Calculated properties

211 MAX phase Ta$_{2}$AlC | r2SCAN | unit cell volume (8 atoms) 114.3 Å³
cubic perovskite PbZrO$_{3}$ | PBEsol (remark: doubtful) | cell volume 70.63 Å³ | number of formula units Z 1
Sr$_{2}$SnO(PO$_{4}$)$_{2}$ (C2/c, monoclinic) | r2SCAN | unit cell volume 710.1 Å³ | number of formula units Z 4
CrNiRh (Cmcm) | r2SCAN | unit cell volume (Z = 4) 153.7 Å³